DFT results

## GaAsP2Te6 (R3, No. 146)
rVV10 results
cell volume (hexagonal axes): 935.9 Å³
number of formula units Z: 3

## MgCoP2O7 (C2, No. 5)
r²SCAN+U results
cell volume (22 atoms): 236.3 Å³

## Be4CdZn3Se8 (P3m1, No. 156)
r2SCAN results
cell volume: 329.8 Å³
number of formula units Z: 1

## HT-clinoenstatite MgSiO3
r2SCAN results
cell volume (Z = 8): 430.4 Å³

## Co2PdPtNi5 (Cm, No. 8)
r2SCAN results
cell volume: 211.4 Å³
number of formula units Z: 2

## MgSF (C2/m, No. 12)
SevenNet-0 (machine-learned potential) results
cell volume (12 atoms): 208.8 Å³

## AlGaP2 (P-4m2)
PBEsol+D3(BJ) results
cell volume: 80.20 Å³
number of atoms in the cell: 4

## CdCu3O4 (P3m1, No. 156)
PBE results
cell volume (Z = 1): 102.3 Å³

## VO (P63mc, No. 186)
r2SCAN results
cell volume (Z = 2): 40.26 Å³

## In2Ga4P3As3 (P1, No. 1)
PBEsol results
cell volume (Z = 1): 276.0 Å³
volume per atom: 23.00 Å³

## Ti4Mn5Al (P4/mmm, No. 123)
r2SCAN results
cell volume (10 atoms): 138.9 Å³

## CuVF4 (P1, No. 1)
r²SCAN+U results
cell volume: 889.2 Å³
number of atoms in the cell: 72